Crystal	Symmetry	System	Method	Result	lab value
rhombohedral BaTiO3	-	at 15 GPa	PBEsol	in-plane (⊥ c) coefficient of linear thermal expansion at 300 K 7.551 ×10⁻⁶ K⁻¹; linear expansion coefficient α∥c at 300 K 7.588 ×10⁻⁶ K⁻¹; isobaric heat capacity at 300 K 99.60 J/(mol K); third-law entropy at 298.15 K 97.85 J/(mol K)	BaTiO3 (P4mm) at ambient pressure: linear thermal expansion coefficient = 6.2 10⁻⁶/K (single crystal, along c, 277 to 293 K), heat capacity = 102.5 J/(mol K) (298 K), standard entropy = 25.8 cal/(mol K) (298 K); BaTiO3 (tetragonal, P4mm) at ambient pressure: linear thermal expansion coefficient = 15.7 10⁻⁶/K (single crystal, in the basal plane, 293 K)
Zr2P	Cmmm, #65	-	r2SCAN	energy above the convex hull 6 meV atom⁻¹; cohesion energy 6.11 eV/atom; density of states at the Fermi energy 0.67 per eV per atom; unenhanced Sommerfeld coefficient γ 4.77 mJ/(mol K²); D_calc 6.21 g/cm³	-
HfZrCTe	P63mc, #186	-	r2SCAN	energy above the convex hull 64 meV atom⁻¹; cohesion energy 6.48 eV/atom; density of states at the Fermi energy 0.19 per eV per atom; unenhanced Sommerfeld coefficient γ 1.80 mJ/(mol K²); D_calc 9.49 g/cm³; DFT+SOC formation energy -0.993 eV/atom	-
Ba3Sb2O	Pbam, #55	-	r2SCAN+rVV10	constant-volume heat capacity (Cv, 50 K) 78.0 J/(mol K); constant-volume heat capacity (Cv, 100 K) 116.4 J/(mol K); constant-volume heat capacity (Cv, 200 K) 138.6 J/(mol K); constant-volume heat capacity (Cv, 298 K) 144.0 J/(mol K); constant-volume heat capacity (Cv, 600 K) 148.2 J/(mol K); constant-volume heat capacity (Cv, 1000 K) 149.4 J/(mol K)	-